- Cs2LiVO4 in Cmc2_1: r2SCAN net magnetic moment 0.00 μB/formula unit
- BiScCl6 in P-31c: r2SCAN magnetic moment 0.00 μB/formula unit
- Ni12Ga7GeAs4 in P1: r2SCAN total spin moment 0.00 μB per formula unit
- CuMg4V2O10 in C2: r2SCANh magnetic moment per formula unit 0.00 μB
- ruthenium sesquisilicide in I4/mmm: PBEsol+SOC (remark: another spin order may be lower) total magnetic moment 0.69 μB per formula unit
- murdochite-type Mg6MnO8: HSE06 magnetic moment 0.00 μB/formula unit
- Mg3IrO6 in P-31c: r2SCAN (remark: the magnetic order is undecided) magnetic moment 0.00 μB per formula unit
- Co2PtNi2 in R-3m: LDA (remark: another spin order may be lower) magnetic moment per formula unit 4.95 μB
- CaMnO2 in C2/m: PBE total spin moment 0.00 μB/formula unit
- SrCaCr2Bi4 in P4mm: PBE (remark: not the ground state) net magnetic moment 7.81 μB per formula unit
- CaMg6Gd in P-6m2: r2SCAN (remark: another spin order may be lower) magnetic moment 8.25 μB per formula unit
- MnScO3 in Cm: r2SCAN magnetic moment 0.00 μB/formula unit